Simulation summary

c-Zr3N4 (space group I-43d), Si_N
functional: r2SCAN with HSE06 band edges
remark: further charges may be stable
PL FWHM (300 K, hole capture, initial charge -1): 0.38 eV